First-principles data

| formula | symmetry | theory | remark | result |
|---|---|---|---|---|
| VCdRbCl6 | C2, monoclinic | r2SCAN+U+rVV10 | - | hull distance 34 meV/atom; density 2.92 g cm⁻³ |
| Be3ZnSe4 | P-43m, cubic | r2SCAN | - | hull distance 25 meV/atom; cohesive energy 3.76 eV atom⁻¹; density 4.57 g cm⁻³ |
| AmUS3 | Pnma, orthorhombic | r2SCAN | Two compounds that might be among its lowest competing phases, U4Am11S22 (structure by analogy, space group C2/m, with 37 atoms in its primitive cell) and U2AmS5 (structure by analogy, space group Pna2_1, with 32 atoms in its primitive cell), went uncalculated, so the energy above the hull may be too low | hull distance 0.0 meV/atom |
| Ca3Sn2S7 | P63 | r2SCAN+rVV10 | - | hull distance 58 meV/atom; cohesive energy 4.37 eV atom⁻¹; density 3.13 g cm⁻³; SOC-corrected formation energy -1.443 eV atom⁻¹ |